Calculated properties

[DFT-r2SCAN] CoPd3Zn4 (P4/mmm): mean Bader charge (Co) = -0.03 e, mean Bader charge (Pd) = -0.48 e, mean Bader charge (Zn) = 0.36 e
[DFT-r2SCAN] Al2 Ru1 Sc1 (P2₁/m): mean Bader charge (Sc) = 1.54 e, mean Bader charge (Ru) = -3.51 e, mean Bader charge (Al) = 0.99 e
[DFT-r2SCAN] YTa2Pd9 (P4/mmm): mean Bader charge (Y) = 1.73 e, mean Bader charge (Ta) = 1.55 e, mean Bader charge (Pd) = -0.54 e
[r²SCAN+rVV10] C8H5BrCl3N3 (P21/m): mean Bader charge (C) = 0.37 e, mean Bader charge (H) = 0.08 e, mean Bader charge (N) = -0.95 e, mean Bader charge (Br) = -0.04 e, mean Bader charge (Cl) = -0.17 e
[DFT-r2SCAN] Ag3 Ba2 Sn5 (P4̄m2): mean Bader charge (Ba) = 1.30 e, mean Bader charge (Ag) = -0.38 e, mean Bader charge (Sn) = -0.29 e
[DFT-r2SCAN] Nb1 Ru1 Si1 (Ima2): mean Bader charge (Nb) = 1.24 e, mean Bader charge (Ru) = -0.85 e, mean Bader charge (Si) = -0.39 e
[r²SCAN+rVV10] C₁₂H₂F₈N₂S₄ (P2₁/c): mean Bader charge (C) = 0.49 e, mean Bader charge (H) = 0.45 e, mean Bader charge (N) = -1.30 e, mean Bader charge (S) = 0.29 e, mean Bader charge (F) = -0.67 e
[DFT-r2SCAN] Ag1 La2 Sc1 (P4mm): mean Bader charge (La) = 0.32 e, mean Bader charge (Sc) = 0.96 e, mean Bader charge (Ag) = -1.59 e
[DFT-r2SCAN] Ti2Sn (P63/mmc): mean Bader charge (Ti) = 0.79 e, mean Bader charge (Sn) = -1.58 e
[DFT-r2SCAN] Al1 Sc1 Zn4 (C2/m): mean Bader charge (Sc) = 1.45 e, mean Bader charge (Zn) = -0.49 e, mean Bader charge (Al) = 0.51 e
[DFT-r2SCAN] Am1 As2 Li4 (R3̄m): mean Bader charge (Li) = 0.85 e, mean Bader charge (Am) = 1.22 e, mean Bader charge (As) = -2.31 e
[DFT-r2SCAN] Co1 Ge1 Mg1 Rh1 (F4̄3m): mean Bader charge (Mg) = 1.61 e, mean Bader charge (Co) = -0.28 e, mean Bader charge (Rh) = -1.22 e, mean Bader charge (Ge) = -0.11 e
[DFT-r2SCAN] La1 Pd2 Si1 (Pnma): mean Bader charge (La) = 1.54 e, mean Bader charge (Pd) = -0.75 e, mean Bader charge (Si) = -0.04 e
[DFT-r2SCAN] Ag5 Sc6 Sn1 (Immm): mean Bader charge (Sc) = 1.53 e, mean Bader charge (Ag) = -1.51 e, mean Bader charge (Sn) = -1.61 e
[r²SCAN+U+rVV10] Fe2 I8 Ir1 (Cm): mean Bader charge (Fe) = 1.05 e, mean Bader charge (Ir) = 0.19 e, mean Bader charge (I) = -0.29 e
[r²SCAN+rVV10] Bi1 Eu1 Fr1 (P4/nmm): mean Bader charge (Fr) = 0.65 e, mean Bader charge (Eu) = 1.19 e, mean Bader charge (Bi) = -1.84 e
[DFT-r2SCAN] In1 La2 Pd3 Sn4 (P4̄m2): mean Bader charge (La) = 1.56 e, mean Bader charge (Pd) = -0.96 e, mean Bader charge (In) = 0.09 e, mean Bader charge (Sn) = -0.08 e
[DFT-r2SCAN] MgNbZnIn (Pmmm): mean Bader charge (Mg) = 1.53 e, mean Bader charge (Nb) = 0.12 e, mean Bader charge (Zn) = -0.77 e, mean Bader charge (In) = -0.88 e
[r²SCAN+rVV10] C₃H₃F₃N₄ (P2₁/c): mean Bader charge (C) = 1.56 e, mean Bader charge (H) = 0.49 e, mean Bader charge (N) = -1.04 e, mean Bader charge (F) = -0.67 e
[r²SCAN+rVV10] C14H19NO4 (P-1): mean Bader charge (C) = 0.20 e, mean Bader charge (H) = 0.05 e, mean Bader charge (O) = -0.90 e, mean Bader charge (N) = -0.14 e
[DFT-r2SCAN] Al3 Co1 Hf1 Rh2 Zr2 (Amm2): mean Bader charge (Hf) = 1.59 e, mean Bader charge (Zr) = 1.56 e, mean Bader charge (Co) = -3.13 e, mean Bader charge (Rh) = -2.57 e, mean Bader charge (Al) = 1.19 e
[DFT-r2SCAN] Al4 Au3 Pd1 Y2 (P4̄m2): mean Bader charge (Y) = 1.78 e, mean Bader charge (Pd) = -1.65 e, mean Bader charge (Au) = -2.86 e, mean Bader charge (Al) = 1.67 e
[r²SCAN+rVV10] Bi1 Pd3 Sb4 Sr2 (P4̄m2): mean Bader charge (Sr) = 1.43 e, mean Bader charge (Pd) = -0.65 e, mean Bader charge (Bi) = 0.31 e, mean Bader charge (Sb) = -0.31 e
[DFT-r2SCAN] TiNb3C4 (Cmmm): mean Bader charge (Ti) = 1.77 e, mean Bader charge (Nb) = 1.86 e, mean Bader charge (C) = -1.84 e